PET-OMAD-S (machine-learned potential) gives AlO (aluminum monoxide) (I4/mmm) a unit cell volume (Z = 4) of 102.3 Å³ and a volume per atom of 12.79 Å³.